DFT results

r2SCAN meta-GGA run on CuGeAsTe (space group R3m, rhombohedral) finished: total magnetic moment per formula unit = 0.00 μB
r2SCAN meta-GGA run on Ag3GaSiO5 (space group Cc, monoclinic) finished: total magnetic moment per formula unit = 0.00 μB